DFT results

Task: estimate the HSEsol result for Nb substituting for Ta (next to 4 Co and 8 Ru) in Ta2Ru5Co (space group P4/mmm) (12.5% Nb).
Answer: density of electronic states g(E) within roughly 0.4 eV on either side of the Fermi level 0.805 states/eV per atom

Task: estimate the r2SCAN meta-GGA result for orthorhombic Pd7Se4 (space group P21212).
Answer: ħΩ_p 2.3 eV, rms electron speed at E_F 0.29 ×10⁶ m/s, DOS at E_F summed over both spin channels 0.44 per eV per atom, λ 0.40, transport electron-phonon coupling constant 0.41 and phonon energy at which the cumulative transport electron-phonon coupling reaches half its total 11 meV

Q: What does DFT (PBEsol) give for rhombohedral CaCu4As2 (space group R-3m)?
A: The heat of formation is -0.36 eV atom⁻¹.

Task: estimate the DFT-LDA result for monoclinic AuPF6 (space group C2/c) (remark: doubtful).
Answer: hole conductivity effective mass (directional harmonic mean) 4.906 m₀

Q: What does r2SCAN meta-GGA give for orthorhombic NaSrFe4As4 (space group Cmmm)?
A: The average volume of sodium atoms by Bader partitioning is 10.2 Å³, the average volume of strontium atoms by Bader partitioning is 19.5 Å³, the average volume of iron atoms by Bader partitioning is 13.0 Å³ and the average volume of arsenic atoms by Bader partitioning is 28.6 Å³.

Q: What does r2SCAN+rVV10 give for tetragonal Ba5Bi2OS (space group P4/mmm)?
A: The m_h* (ab plane) is 0.22 m₀ and the c-axis hole mass m_h,c is 2.5 m₀.

Task: estimate the DFT (PBEsol) result for trigonal MgCd3Hg2S6 (space group P3m1) (+0.8% uniaxial strain along [11-20]).
Answer: lowest zone-center optical phonon frequency (negative if imaginary) 21.60 cm-1

Q: What does derived from VASP (r2SCAN) and from the RPA on formation and cohesion (on r2SCAN's orbitals) give for orthorhombic LiCaAs (space group Pnma)?
A: The RPA formation energy minus that of the density functional is 0.055 eV atom⁻¹.